Formula & Space group & System & Theory & Remark & Result \\
\hline
Hf3NiGa2Al3 & P-62m & - & r²SCAN & - & average QTAIM atomic volume of Hf 15.3 Å³; average QTAIM atomic volume of Ni 24.1 Å³; average QTAIM atomic volume of Ga 24.3 Å³; average QTAIM atomic volume of Al 9.9 Å³ \\
Mg$_{2}$PbHg$_{9}$S$_{6}$Te$_{6}$ & No. 8 & - & B3LYP & - & calculated bandgap 0.43 eV \\
ordered EuI$_{0.5}$Br$_{1.5}$ & No. 186 & - & r2SCAN+rVV10 & - & electron DOS mass m$_{de}$ 1.2 m_0; conduction-band effective DOS at 300 K 3.2e+19 cm⁻³; spacing of the two lowest conduction bands in the spin channel of the CBM 0.00 eV; separation between the spin-up and spin-down conduction band minima 0.57 eV; m$_{h}$ 26 m_0; effective hole mass for density of states calculations 20 m_0 \\
ZnAlReN$_{4}$ & No. 82 & - & HSE & - & calculated bandgap 2.31 eV \\
TiNbZn$_{4}$ & No. 47 & - & r²SCAN & - & worst-axis resistivity scaling figure of merit ρ$_{0}$ × λ 30.4 ×10⁻¹⁶ Ω m² \\
LiLa$_{2}$RuO$_{6}$ & No. 12 & - & BLYP & not the ground state & magnetic moment per atom 0.30 μB/atom \\
PrMnSi & No. 129 & - & r²SCAN & - & worst-axis resistivity scaling figure of merit ρ$_{0}$ × λ 52.6 ×10⁻¹⁶ Ω m²; spin polarization of the current 4 % \\
Ca$_{9}$Sn$_{3}$O$_{2}$ & No. 164 & (10$\bar{1}$0) surface plane, CaSn termination above 2 Ca, from the bulk band edges & r²SCAN & - & surface ionization potential 3.47 eV \\
VMn6Ga3 & P21/m & - & r²SCAN & - & average volume per atom 14.4 Å^3/atom \\
C$_{11}$H$_{13}$NO & No. 4 & - & HSE & - & calculated bandgap 4.19 eV \\
MgGe$_{2}$O$_{5}$ & No. 2 & Mg$_{\mathrm{Ge}}$, site 1b at 0 0 0.5, in the growth that favours it most & r2SCAN with HSE06 band edges & - & defect formation energy at mid-gap 1.91 eV \\
HgGaAlS4 & I-4 & - & r2SCAN with spin–orbit coupling & - & valence-band spin splitting Δ$_{v}$ 0.00 meV; valence-band spin-splitting coefficient α 0.15 eV Å; magnitude of the conduction-band spin splitting 0.00 meV; conduction-band spin-splitting coefficient α 0.05 eV Å \\
Zr$_{3}$Au$_{4}$ & No. 139 & - & r²SCAN & - & color coordinate L* 78; color coordinate a* -1; b* 0.00; C*$_{ab}$ 1 \\
HfRu$_{3}$Ga$_{2}$ & No. 164 & - & r²SCAN & - & formation energy per atom -0.58 eV atom⁻¹ \\
ZnGa$_{2}$Te$_{3}$Se & No. 1 & - & r2SCAN with spin–orbit coupling & - & relaxation-time-normalized electrical conductivity of the undoped crystal at 600 K 2.6e-05 ×10¹⁸ per Ω m s; relaxation-time-normalized electrical conductivity of the undoped crystal at 900 K 0.0027 ×10¹⁸ per Ω m s \\
SeAsPO$_{6}$F$_{2}$ & No. 143 & - & HSE06+D3 & - & calculated bandgap 4.15 eV \\
Cd$_{3}$BeS$_{4}$ & No. 121 & Cd$_{\mathrm{S}}$ & r2SCAN with HSE06 band edges & - & transition level ε(+/2+) measured from the VBM 1.82 eV; transition level ε(+/2+) measured down from the CBM 0.88 eV; transition level ε(0/+) measured from the VBM 2.13 eV; transition level ε(0/+) measured down from the CBM 0.58 eV \\
Ca(HF)(AsF6)2 & P21/c & - & r²SCAN & - & E_above_hull 1 meV per atom; crystal binding energy relative to isolated atoms 3.86 eV atom⁻¹; density ρ 3.15 g/cm³ \\
SrRh$_{2}$O$_{6}$ & No. 162 & - & HSE & - & ε$_{inf}$ 13.0; n 3.60; birefringence 2.042; sub-bandgap reflectance 0.320; electronic polarizability 23.7 Å³ per formula unit \\
CuNO$_{3}$ & No. 167 & Ag$_{\mathrm{Cu}}$, 1 in 8 & HSE & doubtful: it includes the strain energy of another functional's geometry & substitutional energy -0.08 eV \\
YAuO$_{2}$ & No. 166 & - & r²SCAN & - & average volume per atom 16.5 Å^3/atom \\
Mn$_{2}$Mo$_{3}$O$_{8}$ & No. 186 & - & r2SCAN+U and HSE06 & - & elastic stiffness C11 321 GPa; elastic stiffness C12 134 GPa; elastic stiffness C13 113 GPa; elastic stiffness C33 228 GPa; elastic stiffness C44 39.4 GPa \\
Lu3RhNi2 & P4/mmm & on the lattice of Sc3RhNi2 & r²SCAN & - & lowest zone-centre optic mode frequency (negative when imaginary) 69.18 cm⁻¹ \\
Zr2Pd3Zn2 & C2/m & - & r²SCAN & - & smallest zinc–zinc separation d$_{min}$ 2.48 Å; nearest-neighbour Pd–Zn distance 2.54 Å; nearest-neighbour Zr–Pd distance 2.72 Å \\
LaMnFeC$_{2}$ & No. 119 & - & r²SCAN & - & elastic shear modulus 83.9 GPa; elastic modulus 214 GPa; negative ratio of transverse to axial strain 0.28; density ρ 7.21 g/cm³; inverse volume compressibility 161 GPa; elastic anisotropy (universal index) 0.73 \\
CaTa$_{2}$Al$_{4}$ & No. 139 & - & r²SCAN & - & formation energy per atom -0.27 eV atom⁻¹ \\
Ac3Cu2MnO9 & P-3m1 & - & r2SCAN+U & - & average QTAIM atomic volume of Cu 7.5 Å³; average QTAIM atomic volume of Mn 6.5 Å³; average QTAIM atomic volume of Ac 19.6 Å³; average QTAIM atomic volume of O 11.3 Å³ \\
La$_{2}$Mg$_{4}$PtAg & No. 38 & (001) surface plane, a half layer of La termination above La, 2 Mg and Pt & r²SCAN & - & E$_{vac}$ − E$_{F}$ 2.52 eV \\
CuMnIO6 & P42nm & - & r²SCAN & - & E_above_hull 95 meV per atom; crystal binding energy relative to isolated atoms 3.69 eV atom⁻¹; density ρ 5.86 g/cm³; ΔE$_{f}$ with SOC -0.851 eV atom⁻¹ \\
Ag$_{2}$BiSbS$_{4}$ & No. 74 & V$_{\mathrm{S}}$, site 8h at 0 0.0 0.75 & r2SCAN with HSE06 band edges & further charges may be stable; By its imaginary polar vibration the perfect crystal would distort at 0 K, and these numbers are for the undistorted form & zero-phonon line for hole capture in charge state +1 0.75 eV; reorganisation energy λ for hole capture by a centre of charge +1 0.42 eV; mean phonon energy of the q → q + 1 hole-capture transition with q = +1 17 meV; lower bound on the Huang–Rhys factor S for hole capture in charge state +1 23.8; classical hole capture barrier from the configuration coordinate diagram (initial charge +1) 0.07 eV \\
Mg$_{3}$La & No. 221 & - & PET-OMat-S (machine-learned potential) & - & lowest zone-centre optic mode frequency (negative when imaginary) 124.2 cm⁻¹ \\
La2ScRh3Sb4 & P-4m2 & - & r²SCAN & - & σ$_{abs}$/V for a small spherical nanoparticle in water at λ = 400–700 nm 15 μm²/μm³; σ$_{abs}$/V for a small spherical nanoparticle in water at λ = 700–1350 nm 7.3 μm²/μm³ \\